Q: What does r2SCAN with HSE06 band edges give for F on O's site in La3Mo4O16F in P-1 (site 2i at 0.45 0.83 0.0, in the growth that favours it most)?
A: The formation energy at the VBM for charge state +1 is -2.64 eV, the formation energy at the VBM for charge state 0 is 1.36 eV and the formation energy at the VBM for charge state -1 is 6.01 eV.